Simulation summary

According to DFT-r2SCAN, Se3Zr [P2_1/m, no. 11] (on the r2SCAN+rVV10 structure) (remark: of the electrons alone, at long wavelengths) has a refractive index of 3.05 and a birefringence of 0.822.
According to PBE+U, trirutile NiO6Ta2 (remark: of the electrons alone, at long wavelengths) has a refractive index of 2.35 and a birefringence of 0.111.
According to DFT-r2SCAN, zinc-blende GaAs [F-43m] (on the r2SCAN+rVV10 structure) (remark: of the electrons alone, at long wavelengths) has a refractive index of 3.38 and a birefringence of 0.000. In the lab, GaAs (F-43m) shows a refractive index of 3.65 (at 700 nm, 300 K).
According to PBE0, CsCl-type CsI (remark: of the electrons alone, at long wavelengths) has a refractive index of 1.74 and a birefringence of 0.000. In the lab, CsI (Pm-3m) shows a refractive index of 1.74 (infrared).
According to r2SCANh, of the electrons alone, at long wavelengths, Hf2O7RbTa [Pnma, no. 62] has a refractive index of 1.826 and a birefringence of 0.174.
At the r2SCAN0 level, spinel ZnGa2O4 [Fd-3m] (remark: of the electrons alone, at long wavelengths) shows a refractive index of 1.86 and a birefringence of 0.000. As measured, ZnGa2O4 (Fd-3m) has a refractive index of 1.936 (spinel, single crystal, at 800 nm, ellipsometry).
At the HSE06, of the electrons alone, at long wavelengths level, B2MoO6 [C2, no. 5] shows a refractive index of 1.531 and a birefringence of 0.164.
According to BLYP, rock-salt SrSe [Fm-3m] (remark: of the electrons alone, at long wavelengths) has a refractive index of 2.22 and a birefringence of 0.000. Measurements on it find a refractive index of 2.22 (at 589 nm).